Mo2AgYbO8 (No. 82) by r²SCAN -> magnetic polarization J 0.077 T